First-principles data

Task: estimate the r2SCAN result for CaV$_{2}$Ru$_{3}$ (space group P4/mmm).
Answer: bulk modulus 149 GPa

Q: What does r2SCAN+rVV10 shifted to the HSE06 gap give for Rb2NaPaS4 (space group P2/m)?
A: The refractive index at 589 nm (at 52° from c) is 2.09, the refractive index at 589 nm (along b) is 2.29 and the refractive index at 589 nm (at 35° from a) is 2.34.

Task: estimate the r2SCAN result for Al$_{2}$GeSe (space group I$\bar{4}$2d).
Answer: bulk over shear modulus 1.77, longitudinal sound speed 5.54 km/s, transverse sound speed 3.14 km/s, mean sound speed 3.49 km/s, Debye temperature 362 K and minimum lattice thermal conductivity 0.80 W/(m K)

Q: What does r2SCAN give for V$_{4}$O$_{9}$ (space group Pnma) (+1% uniaxial strain along [010])?
A: The net moment is 0.15 μB/atom.

Task: estimate the r2SCAN result for LiTlPaS$_{3}$ (space group Cmcm).
Answer: sizes of spin moments (with spin-orbit coupling, Pa) 0.84 μB

Task: estimate the r2SCAN result for Sr$_{2}$Rh$_{2}$Zn (space group Immm).
Answer: states at the Fermi level 0.41 per eV per atom

Q: What does r2SCAN+rVV10 give for MgZnSn$_{2}$As$_{4}$ (space group I$\bar{4}$)?
A: The energy above hull is 8 meV/atom, the cohesive energy is 3.15 eV/atom, the density is 4.98 g/cm³ and the formation energy with spin-orbit coupling is -0.316 eV/atom.

Q: What does r2SCAN give for Ca$_{3}$Ni$_{2}$Sn$_{2}$ (space group Pbcm)?
A: The states at the Fermi level is 0.42 per eV per atom.

Task: estimate the r2SCAN result for Y$_{5}$Au$_{2}$Sn (space group I4/mcm).
Answer: energy of formation -0.78 eV/atom

Q: What does PBEsol+DMFT give for MnGaP$_{2}$O$_{8}$ (space group C2)?
A: The largest lasting moment of a d shell in the paramagnet is 3.893 μB and the largest instantaneous moment of a d shell is 3.966 μB.

Q: What does r2SCAN+rVV10 give for Rb2CeAcS4 (space group P2/m)?
A: The sizes of spin moments (with spin-orbit coupling, Ce) is 0.99 μB and the net spin moment (with spin-orbit coupling) is 0.99 μB per formula unit.

Q: What does r2SCAN give for SrPdWO$_{6}$ (space group P312)?
A: The largest Pockels coefficient is 1.02 pm/V, the largest n3r is 14.6 pm/V and the largest n3r over the permittivity along the field is 0.88 pm/V.